Computed values

tetragonal Fe2B (101)/orthorhombic TlI (010) interface by r2SCAN+rVV10 with HSE06 band edges (remark: this method failed a lab check: a barrier's change between two metals on one substrate) → p-type SBH 1.62 eV
Ca0.5Si0.5O0.91N0.39/GaN by r2SCAN with hybrid band edges (remark: a learned potential made the glass) → valence band step from the insulator to the semiconductor 0.097 eV